Simulation summary

Task: estimate the hybrid DFT (HSE06) result for HfTiSe₄ in Pmn2₁, No. 31.
Answer: mean electron effective mass 0.65 electron masses

Task: estimate the DFT (r2SCAN) result for Ti₄GeSiN₂ in P6̄m2, No. 187.
Answer: interband ε2 (3 eV) 14 and interband ε2 (5 eV) 11